| Compound | Space group | Method | Remark | top zone-centre optical mode [cm^-1] |
|---|---|---|---|---|
| trigonal AgAl | P-3m1 | PET-OMAD-S (machine-learned potential) | without LO-TO splitting | 321 |
| rhombohedral In2PAs | R-3m | PET-OMat-S (machine-learned potential) | without LO-TO splitting | 180 |
| PbTi(BO3)2 | R-3 | HSE06 | without LO-TO splitting | 1244 |
| cubic GaAl3As4 | P-43m | PBEsol | without LO-TO splitting | 371 |